Calculated properties

r2SCANh gives Ba5In3HfTa3O18 [C2/m] a cell volume of 1694 Å³, a number of formula units Z of 4 and a volume per atom of 14.12 Å³.